First-principles data

[r2SCANh] Al5Cd6Cu6GeS18 in Pm, monoclinic: unit cell volume = 1488 Å³, number of atoms in the cell = 72
[HSE06+D3] BiBr3 in Cmcm: unit cell volume = 454.7 Å³, number of formula units Z = 4
[DFT (PBEsol)] Hg7Se3Te4 in R3m, rhombohedral: cell volume (hexagonal axes) = 1345 Å³, number of formula units Z = 3
[DFT (r2SCAN)] spinel MoLi2O4: volume of the unit cell = 592.1 Å³, number of formula units Z = 8